With AMSET without the carriers' screening of phonons (r2SCAN's bands fitted to HSE06's, with spin-orbit coupling), we obtain for Se2S (C2, #5) an electron mobility at 900 K (AMSET) of 4 cm² V⁻¹ s⁻¹, a peak n-type thermoelectric power factor S²σ at 900 K from AMSET of 5.8 μW/(cm K²), a thermoelectric power from AMSET for 10¹⁹ electrons/cm³ at 900 K of -496 uV/K, a maximum n-type thermoelectric figure of merit at 900 K for an assumed κ_L of 0.42, an AMSET-calculated n-type mobility at 900 K along the axis with the second-highest mobility of 3 cm² V⁻¹ s⁻¹ and an intrinsic electron–polar-phonon scattering rate at 900 K of 75.2 per ps.

Calculations on SrPb3Se4 (Pm-3m) (temperature: 900, bands: hse06, carriers: electrons, doping: 19) with AMSET without the carriers' screening of phonons (r2SCAN's bands fitted to HSE06's, with spin-orbit coupling) yield an electron mobility at 900 K (AMSET) of 73 cm² V⁻¹ s⁻¹, an AMSET-calculated n-type mobility at 900 K along the axis with the second-highest mobility of 73 cm² V⁻¹ s⁻¹, a POP share of the total electron scattering rate at 900 K (pure crystal) of 99 %, an intrinsic electron–polar-phonon scattering rate at 900 K of 167.3 per ps, an AMSET carrier mobility at an n-type doping level of 10¹⁹ cm⁻³ and T = 900 K of 67 cm² V⁻¹ s⁻¹ and an AMSET n-type conductivity at 900 K for n = 10¹⁹ cm⁻³ of 114 S/cm.